orthorhombic palladium diselenide | r2SCAN+rVV10 | average 400–700 nm optical absorption per particle volume for a small spherical nanoparticle in water: 13.0 μm² per μm³